Computed values

PtCu4Zn3 (space group Pmma) by r2SCAN meta-GGA => average Bader charge of Pt -0.89 e, average Bader charge of Cu 0.02 e, average Bader charge of Zn 0.27 e
Ag2LaF8 (space group I422) by r2SCAN meta-GGA (remark: has imaginary modes) => frequency of the most unstable phonon mode -186 1/cm
calcite-type CoCO3 by r²SCAN+U => pressure coefficient dω/dp of the highest optical phonon 4.0 cm-1/GPa, Grüneisen constant of the highest-frequency vibration 0.36, lowest mode gamma of vibrations at 50 cm-1 or higher -0.04, volumetric elastic modulus 128 GPa [experiment: bulk modulus 125 GPa]
Sr2BN2Cl (space group Pnma), neutral N vacancy (V_N), site 4c at 0.29 0.25 0.2, N-rich by r2SCAN meta-GGA => energy of formation with atoms fixed at their unrelaxed positions 4.41 eV, change in net magnetisation 1 μ_B
Pa-3 SrN2O6(100) on P63mc ZnO(11-20) by r²SCAN+rVV10 => interfacial work of separation 0.524 J/m^2, minimum interfacial distance 2.18 Å, interface dipole 0.411 eV
Ga12Ru3Fe (space group Amm2), +3.6% biaxial strain in the (001) plane, other dimensions held by HSE06 hybrid DFT => calculated lowest direct bandgap 1.135 eV, E_strained − E_unstrained 35.77 meV per atom, average in-plane normal stress (+ tensile, − compressive) 8.587 GPa
KCu3WS4 (space group P21) by HSE06 hybrid DFT => calculated electronic band gap 0.91 eV
MgPtGa (space group P63/mmc) by r2SCAN meta-GGA => average Bader charge of Mg 1.63 e, average Bader charge of Pt -1.86 e, average Bader charge of Ga 0.23 e
Ga2SbB2P5 (space group Cm) by GGA-PBEsol => mean distance d_avg of the 4 nearest atoms from the Sb site 2.733 Å
Gd2HfO5 (space group Cmcm), at 600 K by r2SCAN meta-GGA => upper cut-off frequency enclosing 50% of the integrated spectral thermal conductivity κ(ω) for 100 nm grains 71 1/cm, upper cut-off frequency enclosing 90% of the integrated spectral thermal conductivity κ(ω) for 100 nm grains 229 1/cm
Cu2ZnSi0.875Sn0.125S4 (space group Pmn21), random solid solution by r2SCAN meta-GGA => formation energy -0.66 eV per atom
Cd2K2O3 (space group P21/c) by DD-RSH-CAM with spin-orbit coupling => calculated DD-RSH-CAM direct–fundamental gap difference E_g,dir − E_g 0.00 eV
CdHgZn3Se5 (space group Imm2), +1% biaxial strain in the (001) plane by MACE-MPA-0+D3(BJ) (machine-learned potential) => atomic volume 25.4 A^3/atom
SnGe3 (space group Cm), Si substituting for Ge (site 4 of 12), 1 in 36 by r²SCAN+SOC (remark: doubtful: it includes the strain energy of another functional's geometry) => substitution energy E_sub 0.13 eV
In2Se2S (space group C2/m), antisite S on the In sublattice (S_In), site 4i at 0.12 0 0.44 by r²SCAN+rVV10 with HSE06 band edges (remark: The perfect crystal gains by a distortion that a defect or a carrier set off in another calculation, so it is probably unstable at 0 K, and these numbers are for the undistorted form) => number of unpaired electrons in the +1 charge state 0.00, number of unpaired electrons in the 0 charge state 1, number of unpaired electrons in the -1 charge state 0.00
Ag(C2H6N2S)(CN) (space group P-1) by r²SCAN+rVV10 => atomic volume 11.1 A^3/atom